Task: estimate the r2SCAN result for tetragonal Fe₂Sb [I4/mmm, #139].
Answer: energy of formation 0.0 eV/atom

Task: estimate the PBEsol result for SrMgF4 [P21].
Answer: energy of formation -3.7 eV/atom

Q: What does r2SCAN give for rhombohedral Mg₆RhIn [R3̄m, #166]?
A: The energy of formation is -0.2 eV/atom.

Q: What does r2SCAN+U give for SrCdMnF6 [P42nm]?
A: The energy of formation is -3.2 eV/atom.

Q: What does r2SCAN give for rhombohedral Sc₄CuZn₂Al [R3̄m, #166]?
A: The energy of formation is -0.4 eV/atom.

Q: What does r2SCAN+rVV10 give for trigonal NbW₂Te₂Se₄ [P3m1, #156]?
A: The energy of formation is -0.5 eV/atom.

Task: estimate the r2SCAN result for hexagonal MgTi₅Ga₃ [P6₃/mcm, #193].
Answer: energy of formation -0.4 eV/atom

Task: estimate the r2SCAN+rVV10 result for monoclinic TiSnWO₇ [P2₁/c, #14].
Answer: energy of formation -2.5 eV/atom

Q: What does r2SCAN give for Be3In2O4 [I-4m2]?
A: The energy of formation is -2.1 eV/atom.

Q: What does r2SCAN+rVV10 give for monoclinic Cs₂AlCl₅ [P2₁/c, #14]?
A: The energy of formation is -2.2 eV/atom.

Task: estimate the r2SCAN+rVV10 result for orthorhombic Sn₃Te₂S [Immm, #71].
Answer: energy of formation -0.3 eV/atom

Task: estimate the r2SCAN+rVV10 result for Nd3UO6Cl3 [P63/m].
Answer: energy of formation -3.4 eV/atom

Task: estimate the RPA@PBEsol result for Fe4Ti3Si [Im-3m] (remark: doubtful: it includes the strain energy of another functional's geometry).
Answer: energy of formation -0.5 eV/atom

Task: estimate the r2SCAN result for ScMg3Pt12 [P4/mmm].
Answer: energy of formation -0.7 eV/atom

Task: estimate the r2SCAN+rVV10 result for Tl2ReCl5F [I4mm].
Answer: energy of formation -1.3 eV/atom

Task: estimate the r2SCAN+rVV10 result for orthorhombic ordered BaTe₀.₇₅Se₀.₂₅ [Pmmm, #47].
Answer: energy of formation -2.2 eV/atom

Q: What does HSE06 give for monoclinic KNa₂H₃Cl₆ [C2/m, #12]?
A: The energy of formation is -1.3 eV/atom.

Q: What does r2SCAN+U give for orthorhombic VSi₂O₆ [Pbca, #61]?
A: The energy of formation is -2.8 eV/atom.

In experiments on NiSi (Pnma), the formation enthalpy is -89.6 kJ/mol, or -0.464 eV/atom (298 K).
Task: estimate the PBEsol result for orthorhombic nickel monosilicide [Pnma, #62].
Answer: energy of formation -0.6 eV/atom

Q: What does r2SCAN+rVV10 give for triclinic ZnV₂O₂F₈ [P1̄, #2]?
A: The energy of formation is -2.8 eV/atom.

Task: estimate the MS1 result for tetragonal Ni₆AlSe₂ [I4mm, #107] (remark: doubtful: it includes the strain energy of another functional's geometry).
Answer: energy of formation -0.3 eV/atom

Experimentally, Cu3AsSe4 (I-42m) has a formation enthalpy of -157.2 kJ/mol (298 K, EMF).
Q: What does LDA give for cubic Cu₃AsSe₄ [P4̄3m, #215]?
A: The energy of formation is -0.1 eV/atom.

Q: What does HSE06 give for tetragonal Sr₂PdCd [P4/mmm, #123]?
A: The energy of formation is -0.5 eV/atom.

Q: What does TM give for cubic LiHfRhPb [F4̄3m, #216]?
A: The energy of formation is -0.5 eV/atom.

Q: What does r2SCAN+D4 give for rhombohedral Au₈SF₆ [R3̄, #148]?
A: The energy of formation is -0.5 eV/atom.

Q: What does r2SCAN+rVV10 give for monoclinic YI₄ [C2/m, #12]?
A: The energy of formation is -1.2 eV/atom.

Q: What does r2SCAN give for monoclinic SrPt₂AlSn [P2₁/m, #11]?
A: The energy of formation is -0.9 eV/atom.

Task: estimate the r2SCAN+U result for orthorhombic copper stannate (CuSnO₃) [Ibca, #73].
Answer: energy of formation -1.4 eV/atom

Q: What does r2SCAN give for tetragonal ordered Mg₁.₅Hg₀.₅Pt [P4/mmm, #123]?
A: The energy of formation is -0.7 eV/atom.

Task: estimate the BEEF-vdW result for monoclinic Au₂HgSiSSe₃ [Cm, #8].
Answer: energy of formation -0.2 eV/atom

Q: What does r2SCAN give for Ni2RhSi4 [R-3m]?
A: The energy of formation is -0.5 eV/atom.

Q: What does mBEEF give for monoclinic K₂Cd₂SSe₂ [C2/m, #12]?
A: The energy of formation is -1.0 eV/atom.